Calculated properties

## C<sub>6</sub>H<sub>12</sub>N<sub>6</sub>O<sub>8</sub>Pt (P2<sub>1</sub>/c)
r²SCAN+rVV10 results
unit cell volume: 592.7 Å³
number of formula units Z: 2

## Hf3SnO8 (P-43m)
LDA results
unit cell volume (Z = 1): 127.9 Å³